DFT results

Task: estimate the r2SCAN+rVV10 result for Al2HgSiAs4 (I-42m, tetragonal).
Answer: unit cell volume (Z = 2) 370.1 Å³ and volume per atom 23.13 Å³

Task: estimate the r2SCAN+rVV10 result for Ba2Zn4Mn2As2Te5 (I-4m2).
Answer: unit cell volume (30 atoms) 826.5 Å³